DFT results

UVSe3 (No. 62); r2SCAN shifted to the HSE06 gap; computed onset–gap separation (E_onset − E_gap) 0.03 eV; energy at which direct absorption first reaches 10 per micrometre 1.39 eV; α_dir(589 nm) 26 per μm; maximum theoretical PV efficiency for a 0.5-micrometer-thick absorber (direct absorption only) 32.0 %
Cd2PtPuO6 (No. 12); r2SCAN shifted to the HSE06 gap; computed onset–gap separation (E_onset − E_gap) 0.05 eV; energy at which direct absorption first reaches 10 per micrometre 1.75 eV; α_dir(589 nm) 32 per μm; maximum theoretical PV efficiency for a 0.5-micrometer-thick absorber (direct absorption only) 28.7 %
UNpO5 (No. 15); r2SCAN shifted to the HSE06 gap; computed onset–gap separation (E_onset − E_gap) 0.00 eV; energy at which direct absorption first reaches 10 per micrometre 3.71 eV; α_dir(589 nm) 0.00 per μm; maximum theoretical PV efficiency for a 0.5-micrometer-thick absorber (direct absorption only) 10.4 %
Ni5FeO4(BO3)2 (No. 26); r2SCAN+U shifted to the HSE06 gap; computed onset–gap separation (E_onset − E_gap) 0.21 eV; energy at which direct absorption first reaches 10 per micrometre 1.68 eV; α_dir(589 nm) 24 per μm; maximum theoretical PV efficiency for a 0.5-micrometer-thick absorber (direct absorption only) 25.9 %
arsenopyrite-type RuSbTe (No. 14); r2SCAN shifted to the HSE06 gap; computed onset–gap separation (E_onset − E_gap) 0.40 eV; energy at which direct absorption first reaches 10 per micrometre 1.64 eV; α_dir(589 nm) 28 per μm; maximum theoretical PV efficiency for a 0.5-micrometer-thick absorber (direct absorption only) 22.5 %
Cs2Rb2ZnP2 (No. 166); r2SCAN+rVV10 shifted to the HSE06 gap; computed onset–gap separation (E_onset − E_gap) 0.74 eV; energy at which direct absorption first reaches 10 per micrometre 2.51 eV; α_dir(589 nm) 0.24 per μm; maximum theoretical PV efficiency for a 0.5-micrometer-thick absorber (direct absorption only) 11.9 %
Ba3Ca3As4P2 (No. 189); r2SCAN+rVV10 shifted to the HSE06 gap; computed onset–gap separation (E_onset − E_gap) 0.71 eV; energy at which direct absorption first reaches 10 per micrometre 2.19 eV; α_dir(589 nm) 7.5 per μm; maximum theoretical PV efficiency for a 0.5-micrometer-thick absorber (direct absorption only) 14.8 %
Hf2Pt2GaBi (No. 122); r2SCAN shifted to the HSE06 gap; computed onset–gap separation (E_onset − E_gap) 0.41 eV; energy at which direct absorption first reaches 10 per micrometre 1.69 eV; α_dir(589 nm) 19 per μm; maximum theoretical PV efficiency for a 0.5-micrometer-thick absorber (direct absorption only) 21.4 %
La2UN4 (Pbam); r2SCAN shifted to the HSE06 gap; computed onset–gap separation (E_onset − E_gap) 0.51 eV; energy at which direct absorption first reaches 10 per micrometre 2.98 eV; α_dir(589 nm) 0.00 per μm; maximum theoretical PV efficiency for a 0.5-micrometer-thick absorber (direct absorption only) 6.3 %
K2CeTbTe4 (No. 10); r2SCAN+rVV10 shifted to the HSE06 gap (remark: 4f levels left out); computed onset–gap separation (E_onset − E_gap) 1.01 eV; energy at which direct absorption first reaches 10 per micrometre 3.50 eV; α_dir(589 nm) 0.25 per μm; maximum theoretical PV efficiency for a 0.5-micrometer-thick absorber (direct absorption only) 7.3 %
Sr2YCu2NiO7 (No. 46); r2SCAN+U shifted to the HSE06 gap; computed onset–gap separation (E_onset − E_gap) 0.20 eV; energy at which direct absorption first reaches 10 per micrometre 2.60 eV; α_dir(589 nm) 0.00 per μm; maximum theoretical PV efficiency for a 0.5-micrometer-thick absorber (direct absorption only) 14.9 %
CsPa2Cl8 (No. 2); r2SCAN+rVV10 shifted to the HSE06 gap; computed onset–gap separation (E_onset − E_gap) 0.00 eV